Computed values

Crystal, Symmetry, Theory, Result
MgCd2SSe2, P3m1, PBEsol, conventional cell volume 157.4 Å³; number of atoms in the cell 6
TiZrBa2O6, Amm2, PBE, unit cell volume 289.7 Å³; number of formula units Z 2
C5HB2N2, R-3m, r²SCAN+rVV10, unit cell volume (hexagonal axes) 424.2 Å³; number of atoms in the cell 60; volume per atom 7.070 Å³
Sc3SbSe2Te4, R3m, SevenNet-l3i5+D3(BJ) (machine-learned potential), "unit cell volume (hexagonal axes, 30 atoms) 823.7 Å³; volume per atom 27.46 Å³"
W5Ta3, Im-3m, PET-OMat-S (machine-learned potential), unit cell volume 269.3 Å³; number of formula units Z 2; volume per atom 16.83 Å³
CrMnMgO4, C2/c, r²SCAN+U, volume of the unit cell 296.2 Å³; number of formula units Z 4
Sn2CuAg, P3m1, PBEsol, volume of the conventional unit cell (4 atoms) 80.65 Å³
Hg5CdSe3S3, Pm, Stillinger-Weber (force field), unit cell volume 318.3 Å³; number of atoms in the cell 12
MgCr4, I4/m, PET-OMat-S (machine-learned potential), volume of the conventional unit cell 126.8 Å³; number of formula units Z 2
Sr2BaGeI2, C2/m, r²SCAN+rVV10, conventional cell volume 966.0 Å³; number of formula units Z 4
B5NP2As2, R3m, MACE-MPA-0 (machine-learned potential), cell volume V (hexagonal axes) 345.7 Å³; number of atoms in the cell 30
rock-salt CaO, Fm-3m, PET-OMAD-S (machine-learned potential), cell volume V (8 atoms) 108.3 Å³